We ran r²SCAN+rVV10 on Pd5Te3 (Ama2) and found that its formation enthalpy is -0.35 eV per atom.